Computed values

At the r²SCAN+SOC level, alpha-CsPbI3 (space group Pm-3m) shows a valence-band spin splitting of 0.00 meV, a linear spin-splitting coefficient for holes of 0.00 eV Å, a Δ$_{SO}$ (conduction band) of 1.63 eV, an energy separation of the spin-split conduction bands of 0.00 meV and a conduction-band spin-splitting constant α of 0.00 eV Å.
At the r²SCAN+rVV10 level, hexagonal titanium(10$\bar{1}$0) deposited on tetragonal silver aluminum telluride (110) (remark: this method failed a lab check: work of separation) shows an interface separation energy of 2.32 J/m².
At the r²SCAN level, MgRhAuZn (space group Pmmm, no. 47) shows a shear modulus of 61.1 GPa, a modulus of elasticity of 160 GPa, a negative ratio of transverse to axial strain of 0.31, a mass density of 10.8 g/cm³, an inverse volume compressibility of 139 GPa and a universal anisotropy factor A$_{U}$ of 0.93.
At the HSE level, TiCoSn (space group F$\bar{4}$3m, no. 216) shows a heat of formation of -0.24 eV atom⁻¹.
At the r²SCAN+SOC level, holes in ScPSe2S2 (space group P-1) shows a Seebeck coefficient (1e+18 cm⁻³ doping, 900 K) of 788 uV/K, a Seebeck coefficient (1e+19 cm⁻³ doping, 900 K) of 591 uV/K, a Seebeck coefficient (1e+20 cm⁻³ doping, 900 K) of 393 uV/K and a Seebeck coefficient (1e+21 cm⁻³ doping, 900 K) of 202 uV/K.
According to r²SCAN, Ca$_{2}$Pt$_{3}$Ga (space group R$\bar{3}$m, no. 166) has a width of the photon-energy range with hyperbolic dispersion of 0.00 eV and a mean imaginary part of the interband dielectric function from 800 to 2500 nm of 48.
At the r²SCAN+U level, NiCrSbO$_{6}$ (space group P4$_{2}$nm, no. 102) shows an average atomic basin volume of nickel from Bader analysis of 8.2 Å³, an average atomic basin volume of chromium from Bader analysis of 6.5 Å³, an average atomic basin volume of antimony from Bader analysis of 8.9 Å³ and an average atomic basin volume of oxygen from Bader analysis of 11.5 Å³.
According to LDA, Rb$_{2}$HfCl$_{4}$Br$_{2}$ (space group I4/m, no. 87) has a computed smallest direct gap of 3.396 eV.
At the r²SCAN+U level, ZnNi2GeO5 (space group Imma) shows a heat of formation of -1.59 eV atom⁻¹.
At the r²SCAN level, Zr2Pt9Bi (space group P4/mmm) shows an average atomic basin volume of zirconium from Bader analysis of 11.4 Å³, an average atomic basin volume of platinum from Bader analysis of 17.9 Å³ and an average atomic basin volume of bismuth from Bader analysis of 17.4 Å³.
According to BEEF-vdW, Sc$_{2}$AlN$_{3}$ (space group C2/m, no. 12) has an atomic volume of 10.6 Å³/atom.
According to r²SCAN, IrPdPt$_{6}$ (space group P4/mmm, no. 123) has a mean-field transition temperature T$_{MF}$ of 177 K and a magnon energy bandwidth of 442 meV.
According to r²SCAN, a neutral silicon vacancy in reidite (zirconium(IV) silicate) (Si-rich growth conditions) has a total magnetic moment change ΔM of 0.0 μB.
According to r²SCAN, ThMgZn$_{4}$ (space group P6/mmm, no. 191) has a bare conduction-electron plasma energy E$_{p}$ of 4.30 eV, a smallest principal Drude plasma energy ħω_p of 4.19 eV, a position of the lowest plasmon resonance of 13.37 eV, a LSPR quality factor −ε′/ε″ (λ = 633 nm) of 0.17, a solar absorptivity of the opaque material of 37 % and a light transmittance τ$_{v}$ of a 10 nm layer of 20 %.
According to r²SCAN, ZrIn$_{3}$ (space group I4/mmm, no. 139) has an electronic DOS in a window of about ±0.4 eV centered on the Fermi energy of 0.284 states/eV per atom.
At the r²SCAN+rVV10 level, Ca$_{2}$LaBiN (space group P4/mmm, no. 123) shows an electric field gradient V$_{zz}$ at Ca of -7.73 ×10²¹ V/m², an asymmetry parameter of the electric field gradient at Ca of 0.05, an absolute value of the nuclear quadrupole coupling constant of calcium of 7.63 MHz, a position of the highest-frequency peak in the calcium NQR spectrum of 1.63 MHz, an electric field gradient V$_{zz}$ at La of -32.2 ×10²¹ V/m² and an asymmetry parameter of the electric field gradient at La of 0.00.
According to HSE, the (101) facet of ordered Hf$_{0.5}$Zr$_{0.5}$O$_{2}$ (space group I4$_{1}$md, no. 109) (terminated by 2 O over 2 O and Hf$_{3}$Zr, from the bulk band edges) has a surface IP of 8.23 eV.
According to r²SCAN, Ca$_{2}$GeS$_{4}$ (space group P2$_{1}$, no. 4) has a shortest Ge–S bond length of 2.20 angstrom and a shortest Ca–S bond length of 2.85 angstrom.
According to r²SCAN, Ba$_{2}$Sr$_{8}$Ir (space group C2/m, no. 12) has an electric field gradient V$_{zz}$ at Ba of -1.15 ×10²¹ V/m², an asymmetry parameter of the electric field gradient at Ba of 0.59, an absolute value of the nuclear quadrupole coupling constant of barium of 6.54 MHz and a position of the highest-frequency peak in the barium NQR spectrum of 3.45 MHz.
At the r²SCAN+rVV10 level, C$_{6}$H$_{4}$F$_{2}$O (difluorophenol) (space group P2$_{1}$2$_{1}$2$_{1}$, no. 19) shows an average electron effective mass of 4.20 m₀.
According to r²SCAN+U, with HSE06's ε∞, ScV$_{2}$O$_{6}$ (space group Cm, no. 8) has a highest zone-centre phonon wavenumber with the longitudinal-optical (LO) correction of 1064 1/cm and a maximum refractive index n over all polarization directions of 2.08.
According to BEEF-vdW, B19 TiPd has a heat of formation of -0.49 eV atom⁻¹.
At the r²SCAN+rVV10 level, PbPaUS$_{6}$ (space group P$\bar{3}$1c, no. 163) shows a heat of formation of -1.39 eV atom⁻¹.
At the r²SCAN+rVV10 level, CuZn$_{2}$SbSe$_{4}$ (space group I$\bar{4}$2m, no. 121) shows an absolute value of the nuclear quadrupole coupling constant of zinc of 3.98 MHz, a position of the highest-frequency peak in the zinc NQR spectrum of 1.19 MHz, an electric field gradient V$_{zz}$ at Sb of -5.37 ×10²¹ V/m², an asymmetry parameter of the electric field gradient at Sb of 0.00, an absolute value of the nuclear quadrupole coupling constant of antimony of 70.5 MHz and a position of the highest-frequency peak in the antimony NQR spectrum of 21.1 MHz.
At the r²SCAN level, TiMn$_{4}$Al (space group F$\bar{4}$3m, no. 216) shows an elastic constant C$_{11}$ of 193 GPa, an elastic constant C$_{12}$ of 48.7 GPa and an elastic constant C$_{44}$ of 90.2 GPa.
According to r²SCAN, MoIrZn$_{2}$ (space group P4mm, no. 99) has an atomic volume of 14.2 Å³/atom.
According to rev-vdW-DF2, ZrPt$_{2}$S$_{2}$Se$_{4}$ (space group P3m1, no. 156) (shear strain of +3% between the [11$\bar{2}$0] and [1$\bar{1}$00] directions) has an electronic DOS in a window of about ±0.2 eV centered on the Fermi energy of 0.125 states/eV per atom.
At the r²SCAN level, TaPd6In (space group P4/mmm) shows an atomic volume of 15.6 Å³/atom.
According to GAM, Ti$_{2}$Nb$_{2}$C$_{3}$ (space group C2/m, no. 12) (using the W$_{2}$Nb$_{2}$C$_{3}$ cell parameters) has an electronic DOS in a window of about ±0.2 eV centered on the Fermi energy of 0.390 states/eV per atom.
According to r²SCAN, Mg$_{2}$VN$_{3}$ (space group Cmc2$_{1}$, no. 36) (T = 600 K) has a lattice thermal conductivity of 16 W/(m K), a κ$_{L}$ (isotopically pure) of 16 W/(m K), a lattice thermal conductivity κ$_{L}$ for 100 nm grains of 11 W/(m K), a lattice component of thermal diffusivity of 5.1 mm²/s, an isochoric heat capacity Cv of 3.11 MJ/(m³ K) and a heat-capacity-weighted anharmonic phonon linewidth as a percentage of frequency of 1.9.
At the r²SCAN level, Ti$_{2}$Co$_{2}$Cu$_{2}$GaAl (space group P$\bar{4}$m2, no. 115) shows a heat of formation of -0.38 eV atom⁻¹.
At the r²SCAN level, AmZrO$_{3}$ (space group Pnma, no. 62) shows a size of the spin moment per americium atom with spin-orbit interaction included of 5.89 μB.